First-principles data

3R-copper aluminum dioxide, F replacing O by r2SCAN with HSE06 band edges => no. of unpaired e⁻ (charge +1) 0.00, no. of unpaired e⁻ (charge 0) 1, no. of unpaired e⁻ (charge -1) 0.00
CuAu-ordered AsGa$_{2}$P, Ce replacing Ga by r2SCAN with HSE06 band edges => no. of unpaired e⁻ (charge +1) 0.00, no. of unpaired e⁻ (charge 0) 1
kyawthuite (BiSbO4) in C2/c, Sn on Bi's site by r2SCAN with HSE06 band edges => no. of unpaired e⁻ (charge +1) 0.00, no. of unpaired e⁻ (charge 0) 1, no. of unpaired e⁻ (charge -1) 0.00
orthorhombic MgSiN2 in Pna21, Si on N's site, site 4a at 0.11 0.16 0.42 by r2SCAN with HSE06 band edges (remark: further charges may be stable) => no. of unpaired e⁻ (charge +3) 0.00, no. of unpaired e⁻ (charge +2) 1, no. of unpaired e⁻ (charge +1) 0.00, no. of unpaired e⁻ (charge 0) 1, no. of unpaired e⁻ (charge -1) 0.00
monoclinic Cu$_{2}$S$_{3}$Si in Cc, No. 9, S monovacancy, site 4a at 0.37 0.42 0.12 by r2SCAN with HSE06 band edges (remark: further charges may be stable) => no. of unpaired e⁻ (charge 0) 0.00, no. of unpaired e⁻ (charge -1) 1, no. of unpaired e⁻ (charge -2) 0.00